DFT (r2SCAN) gives Cs2ZnO2 (P2_1/c) a crystal density of 4.95 g/cc, an energy relative to competing phases of 40 meV atom⁻¹ and a cohesion energy of 3.10 eV atom⁻¹.
DFT (r2SCAN) gives SiB2O5 (C2) a crystal density of 1.90 g/cc, an energy relative to competing phases of 33 meV atom⁻¹ and a cohesion energy of 6.60 eV atom⁻¹.
DFT (r2SCAN) predicts that BaSb2Se2S2 (P-1) has a crystal density of 4.42 g/cc, an energy relative to competing phases of 37 meV atom⁻¹ and a cohesion energy of 3.51 eV atom⁻¹.
r2SCAN+rVV10 gives HgCd2F6 (P-3m1) a crystal density of 7.51 g/cc, an energy relative to competing phases of 2 meV atom⁻¹ and a cohesion energy of 3.20 eV atom⁻¹.
DFT (PBEsol) gives CaCo2S4 (Fd-3m) a crystal density of 3.831 g/cc, a mean nearest-neighbour (NN) spacing of 2.321 angstrom, a unit cell dimension a of 9.975 angstrom and a mean interatomic distance between calcium and its 4 nearest neighbouring atoms of 2.576 angstrom.
DFT (r2SCAN) predicts that Li2SnO3 (C2/m) has a crystal density of 5.03 g/cc and a cohesion energy of 4.55 eV atom⁻¹. Measurements on Li2SnO3 (β, C2/c) find a density of 4.98 g/cm³ (single crystal, X-ray density, X-ray diffraction).
DFT (r2SCAN) gives CaMnN2 (Fdd2) a crystal density of 4.08 g/cc, a cohesion energy of 4.51 eV atom⁻¹ and a DOS(EF) of 0.151 per eV per atom.
r2SCAN+rVV10 predicts that Au3Cd5 (I4/mcm) has a crystal density of 12.36 g/cc, an energy relative to competing phases of -19 meV atom⁻¹, a cohesion energy of 2.47 eV atom⁻¹ and a DOS(EF) of 0.14 per eV per atom.
r2SCAN+rVV10 predicts that WCl4 (C2/m) has a crystal density of 4.71 g/cc, an energy relative to competing phases of -28 meV atom⁻¹ and a cohesion energy of 3.84 eV atom⁻¹. Measurements on it find a density of 4.624 g/cm³ and a cohesive energy of 3.76 eV per atom (heats of formation).
DFT (r2SCAN) predicts that ramsdellite-type TiO2 has a crystal density of 3.90 g/cc, an energy relative to competing phases of 57 meV atom⁻¹ and a cohesion energy of 6.72 eV atom⁻¹. In experiments on it, the density is 3.87 g/cm³ (TiO2-R (ramsdellite)). In experiments on TiO2 (phase not stated), the cohesive energy is 1913 kJ/mol, or 6.609 eV per atom (atomisation enthalpy at 298 K).
DFT (r2SCAN) gives Au3Sn (Pmmn) a crystal density of 15.38 g/cc, an energy relative to competing phases of 55 meV atom⁻¹, a cohesion energy of 3.39 eV atom⁻¹ and a DOS(EF) of 0.25 per eV per atom.
r2SCAN+rVV10 predicts that Ba3Cu2Cd2Sb4 (P-3m1) has a crystal density of 6.26 g/cc, an energy relative to competing phases of 31 meV atom⁻¹ and a cohesion energy of 3.37 eV atom⁻¹.